First-principles data

DFT (r2SCAN) run on Sc4SnCBi (space group Cmcm) finished: elastic modulus c44 = 27.6 GPa, elastic modulus c55 = 73.0 GPa, elastic modulus c66 = 27.8 GPa
r2SCAN+rVV10 and r2SCAN run on BaCaMgAsP (space group Cmc2₁) finished: elastic modulus c44 = 25.2 GPa, elastic modulus c55 = 36.3 GPa, elastic modulus c66 = 45.8 GPa
r2SCAN+U+rVV10 run on MnSb₂F₁₂ (space group P1̄) finished: elastic modulus c44 = 17.9 GPa, elastic modulus c55 = 20.4 GPa, elastic modulus c66 = 12.9 GPa, elastic modulus c14 = -5.2 GPa, elastic modulus c15 = -1.2 GPa, elastic modulus c16 = 0.3 GPa
DFT (r2SCAN) run on SrRhRuO₆ (strontium rhodium ruthenium oxide) (space group P312) finished: elastic modulus c11 = 222 GPa, elastic modulus c12 = 130 GPa, elastic modulus c13 = 58.9 GPa, elastic modulus c33 = 96.6 GPa, elastic modulus c44 = 37.0 GPa, elastic modulus c15 = 14.2 GPa